{"formula": "Rb2AgCrS4", "sg": "Fddd", "xc": "r2SCAN+rVV10", "ΔE_hull [meV/atom]": 70, "cohesive energy (E_coh) [eV atom⁻¹]": 3.51, "density ρ [g/cc]": 3.50}
{"formula": "YbO(OH)", "sg": "Pnma", "xc": "r2SCAN", "ΔE_hull [meV/atom]": 27, "cohesive energy (E_coh) [eV atom⁻¹]": 5.08, "density ρ [g/cc]": 7.44, "formation energy with SOC [eV atom⁻¹]": -2.596}